EuAu2S4O16 (space group C2/m, monoclinic) was studied in r2SCAN meta-GGA, where its ⟨V_Bader⟩(Eu) equals 16.6 Å^3, its ⟨V_Bader⟩(Au) equals 20.0 Å^3, its ⟨V_Bader⟩(S) equals 3.6 Å^3 and its ⟨V_Bader⟩(O) equals 14.9 Å^3.
Electrons in As2Se2S (space group C2/m) was studied in r2SCAN + SOC (remark: The undoped crystal's own electrons and holes change the coefficient by 10 μV/K or more up to 10¹⁸ per cm³ at 900 K, and the second set's often at heavier doping and lower temperature too. Those values hang on the gap, and on giving electrons and holes the same relaxation time. r2SCAN usually makes a gap too narrow. HSE06 gives these bands a gap of 1.08 eV), where its Seebeck coefficient at room temperature and a carrier concentration of 1e+18 cm⁻³ equals -426 uV/K, its Seebeck coefficient at room temperature and a carrier concentration of 1e+19 cm⁻³ equals -235 uV/K, its Seebeck coefficient at room temperature and a carrier concentration of 1e+20 cm⁻³ equals -81 uV/K and its Seebeck coefficient at room temperature and a carrier concentration of 1e+21 cm⁻³ equals -26 uV/K.
Bi2NaSb3O11 (space group Pn-3, cubic) was studied in r2SCAN meta-GGA, where its ⟨V_Bader⟩(Na) equals 8.1 Å^3, its ⟨V_Bader⟩(Bi) equals 18.4 Å^3, its ⟨V_Bader⟩(Sb) equals 8.9 Å^3 and its ⟨V_Bader⟩(O) equals 13.1 Å^3.
Within DFT-LDA, lead metatantalate (PbTa2O6) (space group P4/mmm, tetragonal) is found to have a formation energy of -2.81 eV per atom.
WSi(210) (space group P213, cubic) was studied in r2SCAN meta-GGA, where its work function equals 4.64 eV.
Within r2SCAN meta-GGA, Cr2VB2 (space group P4/mbm, tetragonal) is found to have a N(E_F) of 0.58 per eV per atom.
Within r2SCAN meta-GGA, ZnIr2RuMg2Y3 (space group Amm2, orthorhombic) is found to have an average partial charge on yttrium by Bader partitioning of 1.63 e, an average partial charge on magnesium by Bader partitioning of 1.46 e, an average partial charge on ruthenium by Bader partitioning of -2.60 e, an average partial charge on iridium by Bader partitioning of -2.51 e and an average partial charge on zinc by Bader partitioning of -0.19 e.
Within DFT (PBEsol), MgSn5 (space group P-62m) (+1.5% uniaxial strain along [0001]) is found to have an a of 5.670 Å, a unit cell dimension c of 5.500 Å, a crystallographic density D_x of 6.700 g/cm^3, an avg. NN distance r_NN of 3.243 Å, a longest Sn–neighbour distance in the first coordination sphere of 3.347 Å and a mean transverse normal strain of -0.353 %.
Electron transport in ThNaKF6 (space group P-3, trigonal) was studied in r2SCAN + SOC (remark: The electrons are so heavy that they may hop rather than move in bands, which the calculation assumes), where its Seebeck coefficient at 900 K and a carrier concentration of 1e+18 cm⁻³ equals -854 uV/K, its Seebeck coefficient at 900 K and a carrier concentration of 1e+19 cm⁻³ equals -656 uV/K, its Seebeck coefficient at 900 K and a carrier concentration of 1e+20 cm⁻³ equals -457 uV/K and its Seebeck coefficient at 900 K and a carrier concentration of 1e+21 cm⁻³ equals -258 uV/K.
C11H11N3O2S (space group P-1) was studied in r2SCAN+rVV10 shifted to the HSE06 gap, where its refractive index n (λ → ∞) equals 1.76, its high-frequency dielectric constant equals 3.11, its real part of the complex refractive index at 589 nm equals 1.81, its long-wavelength birefringence equals 0.150, its Δn(589 nm) equals 0.163 and its Abbe number V_d equals 25.
Within r2SCAN+rVV10, IrCuTlBr6 (space group C2, monoclinic) is found to have a closest Cu–Br contact distance of 2.48 Å, a closest Ir–Br contact distance of 2.48 Å and a closest Tl–Br contact distance of 3.18 Å.
Within HSEsol, Pt2Cd2SSe3 (space group R3m) is found to have a calculated E_gap of 0.00 eV.